Computed values

Within r2SCAN, Cu2Ti3TeP6O24 (R3) is found to have a volume of the unit cell (hexagonal axes, 108 atoms) of 1374 Å³. Within r²SCAN+rVV10, MoSe4 (P21) is found to have a conventional cell volume (30 atoms) of 810.0 Å³. LaAlSe2 (Pm) was studied in BEEF-vdW, where its volume of the unit cell equals 101.7 Å³ and its number of formula units Z equals 1. Pb5S2SeTe2 (I4mm) was studied in r2SCAN, where its cell volume V equals 624.6 Å³, its number of formula units Z equals 2 and its volume per atom equals 31.23 Å³.